DFT results

## Li2TlCrF8 (Cmmm)
DFT-HSE06 results
sizes of the largest moments within atomic spheres (Cr): 2.41 μB

## KTiBr3 (P1)
DFT-HSE06 results
sizes of the largest moments within atomic spheres (Ti): 1.56 μB